Simulation summary

We ran r2SCAN on low-temperature Ag<sub>7</sub>PS<sub>6</sub> argyrodite and found that its highest polar longitudinal frequency is 527 cm-1.
When CsNbO<sub>3</sub> (cesium niobate) in P2<sub>1</sub>/c is calculated with r2SCAN, the highest polar longitudinal frequency is 870 cm-1.
We ran r2SCAN on Al6Ge5 in R-3c and found that its highest polar longitudinal frequency is 348 cm-1.
We ran r²SCAN and HSE06 on Sr₂Cu(OH)₆ in P2₁/c and found that its highest polar longitudinal frequency is 3697 cm-1.
When CsC<sub>2</sub>N<sub>5</sub> in C2/c is calculated with r2SCAN, the highest polar longitudinal frequency is 2301 cm-1.
We ran r²SCAN+U and HSE06 on NiSc<sub>2</sub>SnO<sub>6</sub> in R3 and found that its highest polar longitudinal frequency is 713 cm-1.
We ran r2SCAN on Cu<sub>2</sub>CdO<sub>4</sub> in I4<sub>1</sub>/amd and found that its highest polar longitudinal frequency is 698 cm-1.
We ran r2SCAN on FeAsP in Pmn2<sub>1</sub> and found that its highest polar longitudinal frequency is 486 cm-1.